{"formula": "Rh2ZnIn", "sg": "P4/mmm", "xc": "r2SCAN", "perceptual lightness L*": 78, "a* (CIELAB colour)": -1, "b* coordinate in CIELAB colour space": 2, "CIELAB chroma C*": 2}
{"formula": "Sn4S5Te3", "sg": "P3m1", "xc": "HSE06+D3(BJ)", "N(E) within ~0.4 eV of EF [states/eV per atom]": 0.174}
{"formula": "Ba2Rh3Ge", "sg": "R-3m", "xc": "r2SCAN", "bare intraband plasma frequency ħω_p [eV]": 3.83, "minimum Drude plasma frequency over polarization directions [eV]": 3.70, "lowest plasmon frequency [eV]": 11.75, "localised surface plasmon Q factor (−ε1/ε2) for 633 nm light": 0.07, "solar absorptivity of the opaque material [%]": 46, "visible light transmittance of a 10 nm film [%]": 27}
{"formula": "TiTaC", "sg": "P3m1", "xc": "r2SCAN", "mean Bader atomic volume of titanium [Å3]": 10.4, "mean Bader atomic volume of tantalum [Å3]": 17.9, "mean Bader atomic volume of carbon [Å3]": 12.0}
{"formula": "La8PSe4S3", "sg": "R-3m", "xc": "r²SCAN+rVV10", "elastic constant C11 [GPa]": 132, "elastic constant C12 [GPa]": 42.8, "elastic constant C13 [GPa]": 61.8, "elastic constant C33 [GPa]": 113, "elastic constant C44 [GPa]": 64.1, "elastic constant C14 [GPa]": -28.2}
{"formula": "tetragonal Ru2Si3", "sg": "P-4c2", "case": "holes", "xc": "r²SCAN+SOC", "remark": "The undoped crystal's own electrons and holes change the coefficient by 10 μV/K or more up to 10¹⁸ per cm³ at 600 K and up to 10¹⁹ at 900 K, and the second set's often at heavier doping and lower temperature too. Those values hang on the gap, and on giving electrons and holes the same relaxation time. HSE06 gives these bands a gap of 0.87 eV", "peak τ-scaled power factor σS²/τ at 300 K [×10¹⁰ W/(m K² s)]": 6.6, "peak τ-scaled power factor σS²/τ at 600 K [×10¹⁰ W/(m K² s)]": 17, "peak τ-scaled power factor σS²/τ at 900 K [×10¹⁰ W/(m K² s)]": 27}
{"formula": "CoPd2Te2", "sg": "Ibam", "xc": "r2SCAN", "V/N [Å^3/atom]": 18.4}
{"formula": "RbGdSe2", "sg": "R-3m", "case": "T = 300 K", "xc": "r²SCAN+rVV10", "phonon thermal conductivity along the a axis [W/(m K)]": 4.0, "b-axis lattice thermal conductivity [W/(m K)]": 4.0, "κL,c [W/(m K)]": 2.2}
{"formula": "RbTiSe2", "sg": "C2/c", "case": "(001) surface, 8.3 Å film", "xc": "PBEsol", "magnetic moment [Bohr magnetons per atom]": 0.25}
{"formula": "ScGaAl2N4", "sg": "Pmm2", "case": "+4.5% biaxial strain parallel to (001)", "xc": "DSH", "calculated direct gap Eg,dir [eV]": 4.482}
{"formula": "Sr3Pt2O6", "sg": "C2/c", "case": "hole carriers", "xc": "r²SCAN+SOC", "remark": "The holes are so heavy that they may hop rather than move in bands, which the calculation assumes", "thermoelectric power (TEP) at 300 K with doping of 1e+18 per cubic centimetre [uV/K]": 699, "thermoelectric power (TEP) at 300 K with doping of 1e+19 per cubic centimetre [uV/K]": 501, "thermoelectric power (TEP) at 300 K with doping of 1e+20 per cubic centimetre [uV/K]": 305, "thermoelectric power (TEP) at 300 K with doping of 1e+21 per cubic centimetre [uV/K]": 118}
{"formula": "Al(100) [Fm-3m]/Mg3NF3(100) [Pm-3m] junction", "xc": "r²SCAN+rVV10", "minimum distance across the interface d_min [Å]": 1.97, "interface dipole potential [eV]": 1.87}
{"formula": "Na8As2Po", "sg": "Immm", "xc": "r²SCAN+rVV10", "me*[010] [m_e]": 0.10, "electron effective mass me* along the a direction [m_e]": 0.11, "electron effective mass me* along the c direction [m_e]": 0.12}
{"formula": "K4Cu2AsSb", "sg": "Amm2", "case": "-3% uniaxial strain along [100], other dimensions held", "xc": "revTPSS", "reciprocal of the direction-averaged inverse hole effective mass [m_e]": 1.616}
{"formula": "ZrRh5Al4", "sg": "P4/mmm", "xc": "r2SCAN", "spectral width of the hyperbolic regime [eV]": 0.00, "mean imaginary part of the interband dielectric function from 800 to 2500 nm": 26}
{"formula": "La2Rh4ZnAs3", "sg": "P-4m2", "xc": "r2SCAN", "V/N [Å^3/atom]": 18.4}
{"formula": "Sr4Mn3O10", "sg": "I4/mmm", "xc": "r²SCAN+SOC", "MAE density [MJ/m³]": 0.028}
{"formula": "delafossite CuGaO2", "sg": "R-3m", "case": "P substituting for Cu, 14.3% P", "xc": "N12", "remark": "doubtful: the moment doesn't fit the electron count, so bands are partly filled on this k-mesh", "net μ_spin per cell [Bohr magnetons]": 1.37, "maximum atom-resolved spin moment [Bohr magnetons]": 0.262}
{"formula": "Al-Zn-P-O glass (cation ratio Al:Zn:P = 60:27:13)", "xc": "r²SCAN+rVV10", "remark": "a learned potential made the glass", "volumetric mass density [g/cc]": 3.446, "Young's modulus [GPa]": 110.649, "average cation coordination number": 4.290, "average bond length [Å]": 1.814, "formation energy [eV atom⁻¹]": -2.733}
{"formula": "InAlN2", "sg": "Pna21", "xc": "r2SCAN", "ion-clamped dielectric constant": 5.49, "lowest zone-center optical phonon frequency [cm⁻¹]": 110, "highest zone-centre phonon wavenumber with the longitudinal-optical (LO) correction [cm⁻¹]": 801, "mean polar phonon frequency [cm⁻¹]": 426}
{"formula": "TmPdSn", "sg": "P-62m", "xc": "r2SCAN", "remark": "without LO-TO splitting", "highest Γ-point phonon frequency [cm⁻¹]": 190}
{"formula": "Sc2Rh3Au3", "sg": "P4mm", "xc": "r2SCAN", "ρ_calc [g/cc]": 12.68, "energy relative to the most stable decomposition products [meV per atom]": 7, "cohesive energy (E_coh) [eV atom⁻¹]": 5.03, "DOS at EF [per eV per atom]": 0.74}
{"formula": "Ta2Pb", "sg": "I4/mmm", "xc": "LDA", "V/N [Å^3/atom]": 19.2}
{"formula": "Li3CuNp2S6", "sg": "C2/m", "xc": "r2SCAN", "hole effective mass along [101] [m_e]": 3.1, "hole effective mass along [010] [m_e]": 4.2, "hole effective mass along [10−1] [m_e]": 6.1}
{"formula": "Mn3Al4Cr2O12", "sg": "C2/m", "xc": "r²SCAN+U", "energy above hull (E_hull) [meV per atom]": 0.0, "ρ_calc [g/cc]": 4.43}
{"formula": "SrPb2GeTe4", "sg": "P2/m", "xc": "HSE06", "calculated minimum direct band gap [eV]": 1.23, "calculated SOC-corrected band gap [eV]": 0.34, "calculated lowest direct energy gap with spin–orbit effects [eV]": 0.58}
{"formula": "BeIn4Ga2F8", "sg": "I-4m2", "xc": "r²SCAN+rVV10", "V/N [Å^3/atom]": 19.4}
{"formula": "Cs2Cd2OSe2", "sg": "C2/m", "case": "(010) surface, 10.8 Å film", "xc": "r²SCAN+D4", "calculated direct gap Eg,dir [eV]": 2.101}
{"formula": "MgZrN2", "sg": "I41/amd", "case": "(100) surface", "xc": "r2SCAN", "surface energy γ [J/m^2]": 1.31}
{"formula": "Ho(SeO3)Cl", "sg": "Pnma", "case": "at 600 K", "xc": "r2SCAN", "median free path ℓ of the phonons that carry heat [nm]": 9.4, "median velocity of the phonons responsible for heat conduction [km/s]": 2.2, "κ-weighted median phonon relaxation time [ps]": 3.0}
{"formula": "Au2CuSn", "sg": "R3m", "case": "-1% biaxial strain parallel to (10-10)", "xc": "SevenNet-0 (machine-learned potential)", "V/N [Å^3/atom]": 19.6}
{"formula": "SnZnSeTe", "sg": "Cc", "xc": "r²SCAN0", "calculated direct gap Eg,dir [eV]": 1.904}